Compound  Symmetry  Case  observed  Theory  Remark  Result
Ta3AlSi5  C2  (021)-oriented surface  -  PBEsol  -  surface energy per unit area 2.46 J/m²
CaTi4Rh5  P4/mmm  -  -  r2SCAN  -  absorption cross section per unit volume of a small sphere in water from 400 to 700 nm 10 μm²/μm³; absorption cross section per unit volume of a small sphere in water from 700 to 1350 nm 6.5 μm²/μm³
Y3GaS6  Cmc21  -  -  r2SCAN  -  frequency of the strongest IR mode 236 1/cm; integrated molar absorption coefficient of the strongest IR band 651 km/mol; infrared intensity sum 4729 km/mol; highest polar LO phonon frequency 386 1/cm
Fr2PaCl6  P-3m1  -  -  r2SCAN+rVV10  -  site-projected magnetic moment of Pa 0.92 μ_B
Sr4Ca2V5MoO18  P4/mmm  -  -  r2SCAN  -  minimum ħω_p over polarizations 0.31 eV; intermediate principal plasma energy normalized to the largest 1; integrated solar absorptance A_sol of an optically flat surface 62 %; luminous transmittance in daylight (10 nm film) 92 %; plasmonic quality factor −ε1/ε2 at 633 nm 0.00; reflectance at 633 nm 15 %
Ru5Rh4Pt  Pm  neutral Ru vacancy (VRu) (site 3 of 5), 40-atom simulation cell  -  PBEsol  -  D(E) averaged from about 0.4 eV below to about 0.4 eV above EF 1.167 states/eV per atom
SrY2S3  P-3m1  ordered P3m1 structure with 17% unlike-atom pairs  -  WC  doubtful: it includes the strain energy of another functional's geometry  heat of formation -2.28 eV/atom
Sr3In2Ge4  C2/m  -  -  r2SCAN  -  B0 47 GPa
NbSe2Cl2  P-1  Se vacancy (VSe), most favourable growth environment for this defect, position 2i, (x, y, z) = (0.27, 0.45, 0.15)  -  r2SCAN+rVV10 with HSE06 band edges  further charges may be stable  E_form (EF at midgap) 0.26 eV
C17H7BrMnNO4  P-1  -  -  r2SCAN+rVV10  -  E_above_hull 338 meV/atom; atomization energy per atom 5.62 eV/atom; ρ 1.96 g/cm^3
cubic PbS (111)/rhombohedral Bi2Te2Se (0001)  -  -  -  r2SCAN+rVV10  -  work per unit area to separate the interface into two free surfaces 0.31 J/m²; minimum interfacial distance 3.51 Å
CaRhGa2  Cmcm  -  -  r2SCAN  -  Ca 3d contribution to N(EF) in states per eV per Ca atom 0.30; Rh 4d contribution to N(EF) in states per eV per Rh atom 0.48; Ga 4s contribution to N(EF) in states per eV per Ga atom 0.051; Ga 4p contribution to N(EF) in states per eV per Ga atom 0.45
IrNiCu2Al4  Cmm2  neutral Ni vacancy (VNi), 32-atom simulation cell  -  r2SCAN+rVV10  -  D(E) averaged from about 0.4 eV below to about 0.4 eV above EF 0.277 states/eV per atom
Sc2In4O9  P-3c1  electrons in the conduction band  -  HSE06 + spin-orbit coupling  -  maximum PF/τ at 300 K 2.3 ×10¹⁰ W/(m K² s); maximum PF/τ at 600 K 6.8 ×10¹⁰ W/(m K² s); maximum PF/τ at 900 K 12 ×10¹⁰ W/(m K² s)
Ga4N3Sb  Pm  -  -  LDA  -  heat of formation -0.27 eV/atom
Rh6In5Al  Cmmm  -  -  r2SCAN  -  volume per atom 15.9 Å^3/atom
PdSc6S4  Cmcm  -  -  r2SCAN  -  average Bader volume of Pd 35.3 Å³; average Bader volume of Sc 12.2 Å³; average Bader volume of S 24.4 Å³
V3OF11  Pc  -  -  r2SCAN+U+rVV10  -  electron effective mass along [001] 2.1 m0; me* along b 14 m0
C15H15ClCuN3  Cmc21  -  -  r2SCAN+rVV10  -  Vzz(Cu) 1.78 ×10²¹ V/m²; asymmetry parameter of the electric field gradient at Cu 0.30; absolute value of eQV_zz/h at the copper nucleus 9.46 MHz; highest ν_NQR(Cu) 4.80 MHz; Vzz(Cl) 4.97 ×10²¹ V/m²; asymmetry parameter of the electric field gradient at Cl 0.16
BaCuScS3  Cmcm  -  -  HSE06 + spin-orbit coupling  -  undoped electrical conductivity over relaxation time at 900 K 8.9e-05 ×10¹⁸ per Ω m s
LiTaO3  Pm-3m  -  LiTaO3 (R3c): electronic permittivity = 4.527 (single crystal, along c, 300 K, polarized infrared reflectivity), refractive index = 2.18 (single crystal, at 633 nm, listed as n0), size of the birefringence = 0.002 (stoichiometric composition)  BLYP  -  average electronic part of the relative permittivity 5.126; orientationally averaged refractive index in the long-wavelength limit 2.264; birefringence (ne − no) 0.000
MgRh4Ir3  C2/m  -  -  r2SCAN  -  ε″ (interband, 3 eV) 15; ε″ (interband, 5 eV) 5.4
SrSnS3  Pm-3m  -  -  SCAN  -  D(E) averaged from about 0.2 eV below to about 0.2 eV above EF 0.404 states/eV per atom
K2ZrGe2O7  C2/c  -  -  r2SCAN  -  average Bader volume of K 18.8 Å³; average Bader volume of Zr 10.1 Å³; average Bader volume of Ge 7.8 Å³; average Bader volume of O 15.8 Å³
F-43m HfPdSn(110) on F-43m HoNiSb(110)  -  -  -  r2SCAN+rVV10 with HSE06 band edges  4f levels left out  VBM of HfPdSn relative to HoNiSb 0.07 eV; CBM of HfPdSn relative to HoNiSb 0.24 eV
Sr7Zr(BO3)6  R-3  -  -  r2SCAN  -  E_above_hull 0.0 meV/atom; atomization energy per atom 6.45 eV/atom; ρ 4.11 g/cm^3
Si2Ge3C  Imm2  +2.25% [010]/[100] shear strain  -  HSE06  doubtful  theoretical band-gap energy 0.25 eV
Ba2HfNbO6  Fm-3m  -  -  PET-OMAD-S (machine-learned potential)  -  volume per atom 13.9 Å^3/atom
Sr6(O2)7  C2/m  -  -  r2SCAN+rVV10  -  theoretical band-gap energy 0.56 eV
C15 NdPt2 (100)/α-Po (100)  -  -  -  r2SCAN+rVV10  -  work per unit area to separate the interface into two free surfaces 2.24 J/m²; minimum interfacial distance 2.67 Å; contact potential difference V_CPD -2.21 eV
Y5As4Te  Immm  -  -  r2SCAN+rVV10  -  net magnetic moment μ 0.00 μB per atom
NiTi3Sn2(PO4)6  R3  -  -  r2SCAN+U  -  fully spin-polarised energy range at the top of the valence band 0.04 eV; E_CBM(opposite spin) − E_CBM 0.00 eV